DFT results

SnCdPb2Se4 (space group R-3m) by PBEsol -> unit cell volume (hexagonal axes, 24 atoms) 631.0 Å³